Simulation summary

GFN1-xTB (tight binding) gives Al$_{4}$PAs$_{3}$ (Pmm2) a shear modulus (VRH average) of 30.48 GPa, a modulus of elasticity (Hill average) of 79.65 GPa, a Poisson's ratio (Voigt–Reuss–Hill average) of 0.306, an empirically predicted hardness H$_{V}$ of 4.603 GPa, a longitudinal sound speed in the polycrystalline material of 5.583 km s⁻¹ and a transverse acoustic velocity v$_{T}$ in polycrystalline form of 2.950 km s⁻¹.

r2SCAN+rVV10 gives C$_{5}$H$_{7}$AgO$_{2}$ (P2$_{1}$/c) an in-plane m$_{e}$* of 2.8 m_e, an electron effective mass m$_{n}$* (density of states) of 6.7 m_e, an effective density of states in the conduction band at room temperature of 4.3e+20 cm^-3, an energy difference between the first and second conduction bands of 0.00 eV, a m$_{h}$ of 3.6 m_e and a hole mass m$_{h}$ along the layers of 2.4 m_e.

r2SCAN shifted to the HSE06 gap gives sodalite-type Li$_{4}$Be$_{3}$(PO$_{4}$)$_{3}$Cl a photon energy at which the direct absorption coefficient reaches 10 μm⁻¹ of 9.37 eV, an α$_{direct}$ at λ = 589 nm of 0.00 per μm and an ideal solar conversion efficiency of a 0.5 micron thick PV cell without phonon-assisted absorption of 0.0 %.

r2SCAN predicts that ThCr2Si2-type SrCo$_{2}$Si$_{2}$ (biaxially strained by +0.5% in the (001) plane) has a lowest Γ-point phonon frequency excluding acoustic modes (imaginary reported as negative) of 153.6 1/cm.

r2SCAN+rVV10 gives Pb$_{2}$GeSbS$_{5}$ (Cmc2$_{1}$) a plasma frequency of 2.57 eV, a root mean square (RMS) electron velocity on the Fermi surface of 7.41 ×10⁵ m/s, a ρ·λ of 63.0 ×10⁻¹⁶ Ω m², a ħω_p,min of 0.53 eV, a ħω_p (max) of 4.30 eV and a ρ$_{0λ}$ along the best axis of 24.1 ×10⁻¹⁶ Ω m².

r2SCAN predicts that CoPt$_{4}$Cu$_{2}$ (Cmmm) has a magnetization of 0.34 T and a DOS spin polarization at E$_{F}$ of -32 %.

DD-RSH-CAM gives the point defect S$_\text{O}$ in ZnO (F-43m) a (2+/0) charge transition level above the VBM of 0.94 eV and a (2+/0) charge transition level below the CBM of 2.78 eV.

r2SCAN gives KRh$_{2}$SbAs (I4mm) an average QTAIM charge of K of 0.79 e, an average QTAIM charge of Rh of -0.33 e, an average QTAIM charge of Sb of 0.08 e and an average QTAIM charge of As of -0.20 e.

r2SCAN+U predicts that the neutral point defect Va$_\text{V}$ in Ge$_{2}$V$_{2}$O$_{7}$ (C2/c) (vanadium chemical potential at its upper limit) has a formation enthalpy of 5.11 eV.

r2SCAN predicts that AlZr$_{3}$N$_{2}$ (P6$_{3}$/mmc) has an imaginary dielectric function ε$_{2}$ (interband only) at 0.5 eV of 45, an imaginary dielectric function ε$_{2}$ (interband only) at 0.75 eV of 36, an imaginary dielectric function ε$_{2}$ (interband only) at 1 eV of 24, an imaginary dielectric function ε$_{2}$ (interband only) at 1.25 eV of 32, an imaginary dielectric function ε$_{2}$ (interband only) at 1.5 eV of 32 and an imaginary dielectric function ε$_{2}$ (interband only) at 2 eV of 31.

vdW-DF-cx predicts that the point defect Au$_\text{Nb}$ in 2H-NbS$_{2}$ (1 out of 8) has a ΔE$_{sub}$ of 4.65 eV.

HSE03 predicts that Pd$_{2}$CuIn (P4/mmm) has a computed band gap E$_{g}$ of 0.00 eV.

r2SCAN with HSE06 band edges gives the point defect Tl$_\text{Pb}$ in NaPbB$_{5}$O$_{9}$ (P2$_{1}$/c) a ZPL energy for electron capture by the 0 charge state of 4.00 eV, a relaxation energy for electron capture in charge state 0 of 1.22 eV, a mean phonon energy of the q → q − 1 electron-capture transition with q = 0 of 81 meV, a free-to-bound emission peak (radiative electron capture, initial q = 0) of 2.78 eV and a free-to-bound emission linewidth at room temperature (electron capture in charge state 0) of 0.77 eV.

r2SCAN with HSE06 band edges gives interstitial H in Mg2Ti3O8 (P63mc) (remark: further charges may be stable) a no-phonon line energy for hole trapping by the defect in charge state 0 of 3.71 eV, a reorganization energy for hole capture by the q = 0 defect of 0.76 eV, a ⟨ħω⟩ (h⁺ capture, initial q = 0) of 77 meV, a S (Huang–Rhys, lower bound) for h⁺ capture at q = 0 of 9.9, a classical barrier height E$_{b}$ for nonradiative h⁺ capture at q = 0 of 2.89 eV and a luminescence band maximum for radiative capture of a hole by the defect with charge 0 of 2.96 eV.

HSE06 predicts that In$_{3}$AlP$_{4}$ (R-3m) (at 6 gigapascals) (remark: doubtful: the k-mesh, or the interpolation on it, may be too coarse) has a near-Fermi-level density of states (DOS, window half-width ≈ 0.2 eV) of 0.307 states/eV per atom.

HSE06 predicts that La$_{2}$CuSnO$_{6}$ (P2$_{1}$/m) has a magnitude of the largest Cu magnetic moment within atomic spheres of 0.70 Bohr magnetons.

r2SCAN predicts that CuAg$_{4}$Ga$_{4}$ (I4/mmm) has an unscreened Drude ħω_p of 7.12 eV, a minimum Drude plasma frequency over polarization directions of 6.42 eV, a lowest plasmon excitation energy of 10.77 eV, a LSPR quality factor −ε′/ε″ (λ = 633 nm) of 1.1, a solar absorptance at zero transmittance of 21 % and a visible light transmittance of a 10 nm film of 17 %.

vdW-DF2 gives ScPdP (P-62m) a ΔE$_{f}$ of -1.05 eV atom⁻¹.

r2SCAN+rVV10 with HSE06 band edges gives interstitial Te in Mg2TeSe (Cm) (in the growth that favours it most) a defect formation energy ΔH$_{D}$,q (q = +3, E$_{F}$ = E$_{V}$) of 1.26 eV, a defect formation energy ΔH$_{D}$,q (q = +2, E$_{F}$ = E$_{V}$) of 0.49 eV, a defect formation energy ΔH$_{D}$,q (q = +1, E$_{F}$ = E$_{V}$) of 1.40 eV and a defect formation energy ΔH$_{D}$,q (q = 0, E$_{F}$ = E$_{V}$) of 2.07 eV.

r2SCAN predicts that BaLa$_{4}$Ti$_{4}$O$_{15}$ (P3c1) has a bulk modulus B of 152 GPa.

r2SCAN+rVV10 gives the (010) surface of Cu2GeTe3 (Imm2) (ending in CuTe over GeTe) a Δz of surface Cu (positive away from the slab center) of -0.51 Å and a Δz of surface Te (positive away from the slab center) of 0.09 Å.

r2SCAN predicts that PbGa$_{2}$O$_{5}$ (Cmcm) has an E(VB) − E(VB−1) of 0.00 eV.

BLYP predicts that CoCu$_{7}$ (P-6m2) (at the lattice parameters of Cu$_{7}$Ag) has a near-Fermi-level density of states (DOS, window half-width ≈ 0.2 eV) of 0.724 states/eV per atom, a spin polarisation near the Fermi level of -55.61 % and a maximum local spin moment of 1.294 Bohr magnetons.

r2SCAN+SOC gives CB electrons in Ba$_{4}$Nb$_{2}$TeO$_{12}$ (R3m) a (S²σ/τ)_max at room temperature of 22 ×10¹⁰ W/(m K² s), a (S²σ/τ)_max at T = 600 K of 34 ×10¹⁰ W/(m K² s) and a (S²σ/τ)_max at T = 900 K of 40 ×10¹⁰ W/(m K² s).